YAuSi3 (space group #10) was studied in DFT (r2SCAN), where its density of states at the Fermi level with spin-orbit coupling equals 0.25 per eV per atom.
Bi2FeTiO6 (space group #15) was studied in r²SCAN+U, where its magnitude of the Fe spin magnetic moment with spin-orbit coupling equals 3.45 μ_B.
V2MoSn (space group #123) was studied in DFT (r2SCAN), where its density of states at the Fermi energy equals 0.59 per eV per atom.
Within DFT (r2SCAN), the (1 1 0) surface plane of TlZnO(AsO4) (space group #58) is found to have a surface energy σ of 0.5 J/m².